{"formula": "PbPd5", "sg": "No. 155", "xc": "GGA-PBEsol", "lattice constant a [angstrom]": 4.849, "lattice parameter c [angstrom]": 13.94, "D_calc [g cm⁻³]": 12.97, "mean nearest-neighbour distance [angstrom]": 2.783}
{"formula": "ZrPdAl", "sg": "P-62m", "xc": "r²SCAN", "DOS(EF) [per eV per atom]": 0.30}
{"formula": "BaZnC2O6(10-14) slab", "sg": "No. 148", "case": "top layer O, then O and CO, from the bulk band edges", "xc": "r²SCAN", "surface electron affinity (EA) [eV]": 1.81}
{"formula": "K2Li4BiSb", "sg": "Pmm2", "case": "-2.25% uniaxial strain along [001]", "xc": "GGA-PBEsol", "lowest optical-branch frequency at the BZ center (negative for an imaginary mode) [cm⁻¹]": 62.14}